Computed values

| formula | theory | remark | ΔVt [V] | change in thickness on adding the layer [Å] | formation energy E$_{f}$ per cation (crystalline oxide reference) [eV] |
|---|---|---|---|---|---|
| a-SiO$_{2}$/largely crystalline HfO$_{2}$ with a dipole layer of mixed oxide, 75% Nb plus 25% Sc | r2SCAN | a learned potential made the glass | -0.205 | 3.042 | 0.061 |
| (Pr,Sr)O$_{x}$-inserted amorphous SiO$_{2}$/HfO$_{2}$ (inserted cations: 50% Pr, 50% Sr) | r2SCAN | a learned potential made the glass | -0.913 | 2.67 | -0.765 |
| amorphous SiO2/largely crystalline HfO2 with an oxide layer of 50% Nb and 50% Tb | r2SCAN | a learned potential made the glass | -0.138 | 2.985 | -0.126 |
| amorphous SiO2/largely crystalline HfO2 with an oxide layer of 50% Ce and 50% Nb | r2SCAN | a learned potential made the glass | -0.477 | 3.208 | 0.270 |